Computed values

Within PBEsol, Br₆KRe [R3̄] (remark: another spin order may be lower) is found to have a net moment of 2.0 μB per formula unit. Al₄Au₃Rb [P4/mmm] was studied in r2SCAN, where its net moment equals 0.00 μB per formula unit. Within HSE06+D3, thallous oxide [P6₃/mmc] is found to have a net moment of 0.00 μB per formula unit. Br₂Nd₂S [R3̄m] was studied in rev-vdW-DF2 (remark: 4f moments left out), where its net moment equals 0.00 μB per formula unit.